With r2SCAN+rVV10, we obtain for Tl2MoO4 (thallium(I) molybdate) (space group C2) a unit cell volume of 521.1 Å³ and a number of formula units Z of 4.

Calculations on Ba3InSe4Br (space group I4/mcm) with r2SCAN+rVV10 yield a unit cell volume (Z = 4) of 1125 Å³ and a volume per atom of 31.25 Å³.

With DFT (PBEsol), we obtain for cuprite (dicopper oxide) a unit cell volume (6 atoms) of 75.80 Å³.

Calculations on YbYI5 (space group C2/m) with r2SCAN+rVV10 yield a unit cell volume of 1074 Å³, a number of formula units Z of 4 and a volume per atom of 38.37 Å³.

Calculations on CsI (caesium iodide) (space group Fm-3m) with DFT-LDA yield a unit cell volume (8 atoms) of 415.0 Å³.

Calculations on CaRuC (space group P4/nmm) with HISS yield a unit cell volume (Z = 2) of 114.6 Å³ and a volume per atom of 19.11 Å³.

With PET-MAD-S 1.6 (machine-learned potential), we obtain for Cd4HgTe5 (space group R3m) a unit cell volume (hexagonal axes) of 1058 Å³ and a number of formula units Z of 3.

Calculations on SnNbO3 (space group P2_1/c) with r2SCAN+rVV10 yield a unit cell volume of 1202 Å³ and a number of atoms in the cell of 80.

Calculations on BaAg2O2 (space group I4_1/amd) with DFT (PBEsol) yield a unit cell volume of 360.1 Å³ and a number of formula units Z of 4.

With r2SCAN meta-GGA, we obtain for RbIrSeS (space group P3m1) a unit cell volume (Z = 1) of 91.76 Å³ and a volume per atom of 22.94 Å³.

Calculations on K3As (tripotassium arsenide) (space group P6_3/mmc) with r2SCAN+rVV10 yield a unit cell volume (8 atoms) of 290.9 Å³ and a volume per atom of 36.36 Å³.

Calculations on LiBiF4 (space group I41/amd) with DFT (PBEsol) yield a unit cell volume of 318.0 Å³, a number of atoms in the cell of 24 and a volume per atom of 13.25 Å³.

With HSE12s, we obtain for SrPtAs (space group P6_3/mmc) a unit cell volume of 141.5 Å³ and a number of formula units Z of 2.

With optB88-vdW, we obtain for PtRuCuAl (space group P42/mmc) a unit cell volume (Z = 2) of 109.1 Å³.

With SevenNet-l3i5 (machine-learned potential), we obtain for MgCdZnSe2S (space group P1) a unit cell volume of 306.0 Å³ and a number of formula units Z of 2.

With r2SCAN meta-GGA, we obtain for Ga5AlN3As3 (space group P31m) a unit cell volume (Z = 1) of 198.5 Å³.